r2SCAN gives Mg₅WRh₆ (space group Immm) an incompressibility of 145 GPa.
r2SCAN predicts that Li6AsSb (space group P-6m2) has an incompressibility of 32 GPa.
PET-OMAD-S (machine-learned potential) gives GaAlAsBi (space group Pmc21) an incompressibility of 50 GPa.
r2SCAN gives Sc4AgAu3 (space group R-3m) an incompressibility of 108 GPa.
r2SCAN gives Nb₃CoAl₃Si₂ (space group P6̄2m) an incompressibility of 180 GPa.
r2SCAN predicts that KSrScSi₂O₇ (space group P2₁/c) has an incompressibility of 98 GPa.
PBEsol gives HfTiN (space group P4/nmm) an incompressibility of 200 GPa.
r2SCAN predicts that Y₃PdAl₃Si₂ (space group P6̄2m) has an incompressibility of 100 GPa.
PBEsol predicts that Ba₂AgP (space group R3̄m) has an incompressibility of 24 GPa.
r2SCAN gives PdCuAuGa (space group Pmmm) an incompressibility of 158 GPa.
r²SCAN+U gives BaCoSiO₄ (space group P6₃) an incompressibility of 76 GPa.
r2SCAN gives Ca2Ir3O8 (space group C2/m) an incompressibility of 137 GPa.